hexagonal dinickel phosphide / SevenNet-l3i5 (machine-learned potential) / cell volume V 100.0 Å³ / number of atoms in the cell 9
InGeS₃ (C2/m, #12) / rev-vdW-DF2 / cell volume V 456.6 Å³ / number of formula units Z 4
MgCuSe₂ (P4mm, #99) / LDA / volume of the unit cell (12 atoms) 260.1 Å³
silver indium disulfide (Ama2, #40) / GGA-PBEsol / cell volume 766.6 Å³ / number of atoms in the cell 32 / volume per atom 23.96 Å³
K₅AgS₃ (P6̄2m, #189) / GGA-PBE / unit cell volume 301.7 Å³ / number of formula units Z 1
BaAg₄Sb₂ (R3̄m, #166) / GGA-PBEsol / volume of the conventional unit cell (hexagonal axes, Z = 3) 496.1 Å³
cubic perovskite barium bismuth oxide / RPBE / unit cell volume (5 atoms) 88.42 Å³
Ga₃NPAs (Cm, #8) / GGA-PBEsol / unit cell volume (24 atoms) 426.1 Å³ / volume per atom 17.76 Å³
LaHfAgN (Cmcm) / r²SCAN / unit cell volume (16 atoms) 307.2 Å³
CaSi₆ (Cmcm, #63) / r²SCAN / unit cell volume 522.2 Å³ / number of atoms in the cell 28 / volume per atom 18.65 Å³
tetragonal bismuth(III) oxyiodide (P4/nmm, #129) / HSE06+D3 / unit cell volume 139.3 Å³ / number of formula units Z 2 / volume per atom 23.21 Å³
HfCrCSi (R3m, #160) / GGA-PBEsol / unit-cell volume (hexagonal axes) 154.1 Å³ / number of atoms in the cell 12
TiPd₆Au (P4/mmm, #123) / r²SCAN / unit-cell volume 121.4 Å³ / number of atoms in the cell 8 / volume per atom 15.17 Å³
ThGaSi (I4̄m2, #119) / MACE-MPA-0 (machine-learned potential) / unit cell volume 255.9 Å³ / number of formula units Z 4 / volume per atom 21.33 Å³
Zn₂SnSiN₄ (Pc, #7) / MACE-MPA-0 (machine-learned potential) / unit cell volume (16 atoms) 196.3 Å³ / volume per atom 12.27 Å³
Ca₂Pd₃Ag (P6₃/mmc, #194) / r²SCAN / cell volume 233.8 Å³ / number of formula units Z 2 / volume per atom 19.48 Å³